Computed values

PbHgCdF6 in P-31c, trigonal was studied in DFT-r2SCAN, where its basal-plane hole effective mass equals 1.5 m_e and its hole effective mass along [001] equals 1.3 m_e.
Within r2SCAN+U+rVV10, Na2Mn3I2Cl6 in R-3m, rhombohedral is found to have a basal-plane hole effective mass of 1.4 m_e.